Computed values

formula; symmetry; case; method; remark; energy of cleavage [J/m^2]
monoclinic HfSnS4; C2/m, #12; 2D sheet, 1-layer; PBE+D3(BJ); -; 0.3
tetragonal CaHBr; P4/nmm, #129; 2D sheet, 2L; LDA; -; 0.2
TaS2; R-3m; sheet, 3 layers; rSCAN; doubtful: it includes the strain energy of another functional's geometry; 0.0
α-Bi2Te3; -; 2D sheet, 2L; r²SCAN+D4; -; 0.3
monoclinic Hf2SnS6; C2/m, #12; 2D sheet, 1-layer; rev-vdW-DF2; -; 0.3
trigonal SiSSe; P3m1, #156; 2D sheet, 1-layer; optB88-vdW; -; 0.4
monoclinic Sb2S3; C2/m, #12; 2D sheet, 2L; PET-OMAD-S+D3(BJ) (machine-learned potential); -; 0.6
Ti4S4TeSe3; P3m1; sheet, 3 layers; PBE+D3(BJ); -; 0.6
monoclinic BiSbN2F2; C2/c, #15; 2D sheet, 2L; LDA; -; 0.4
monoclinic MoPtS3Se; Pm, #6; 2D sheet, 3L; rVV10; -; 0.4
1T-HfSe2; -; 2D sheet, 2L; CHGNet 0.3.0+D3(BJ) (machine-learned potential); -; 0.5
rhombohedral Pt3Se4S2; R3, #146; 2D sheet, 2L; PBE+D3(BJ); -; 0.7
hexagonal NbSSe; P63mc, #186; 2D sheet, 3L; PBE+D3(BJ); -; 0.6
monoclinic MoSTe; Cm, #8; 2D sheet, 3L; MACE-MPA-0+D3(BJ) (machine-learned potential); -; 0.5
rhombohedral Hf2ZrS6; R-3, #148; 2D sheet, 1-layer; PBE+D3(BJ); -; 0.4
monoclinic In4TeSe2S; Pm, #6; 2D sheet, 1-layer; PBEsol+D3(BJ); -; 0.5
3R-MoS2; R3m; sheet, 1 layer; PBE+D3(BJ); -; 0.5
tetragonal BiOBr; P4/nmm, #129; 2D sheet, 1-layer; MACE-MPA-0+D3(BJ) (machine-learned potential); -; 0.4
2H-WS2; P63/mmc, #194; 2D sheet, 3L; rev-vdW-DF2; -; 0.4
monoclinic ordered WS1.5Se0.5; C2/m, #12; 2D sheet, 1-layer; r²SCAN+D3(BJ)-ATM; -; 0.3
rhombohedral graphite (C); -; 2D sheet, 2L; r²SCAN+rVV10; -; 0.4
monoclinic SbBr3; C2/m, #12; 2D sheet, 2L; optB88-vdW; -; 0.3
orthorhombic PbBr2; Pnma, #62; 2D sheet, 1-layer; rev-vdW-DF2; -; 0.2
TiSnS4; C2/m; sheet, 1 layer; PBE+D3(BJ); -; 0.4
monoclinic ZrSnS2Se2; P2/m, #10; 2D sheet, 1-layer; rev-vdW-DF2; -; 0.3
rhombohedral CuHFCl; R3m, #160; 2D sheet, 2L; SevenNet-l3i5+D3(BJ) (machine-learned potential); -; 0.6
TlGaTeS; R3m; sheet, 4 layers; PET-MAD-S 1.6 (machine-learned potential); doubtful: it includes the strain energy of another functional's geometry; 0.1
monoclinic BiSb5Se3Te6; Cm, #8; 2D sheet, 1-layer; rVV10; -; 0.4
monoclinic ordered W0.5Mo0.5O3; Pm, #6; 2D sheet, 1-layer; rVV10; -; 0.4
6R-PbI2; R-3m, #166; 2D sheet, 2L; r²SCAN+rVV10; -; 0.2
γ-InSe; R3m, #160; 2D sheet, 1-layer; LDA; -; 0.2
SiS2; P42/nmc; sheet, 2 layers; PBE+D3(BJ); -; 0.3